{"formula": "orthorhombic ScNiAl4", "sg": "Cmcm, No. 63", "xc": "DFT (r2SCAN)", "density [g/cm³]": 3.66, "energy above competing phases [meV/atom]": 32, "cohesive energy [eV/atom]": 4.37, "states at Fermi level [per eV per atom]": 0.32}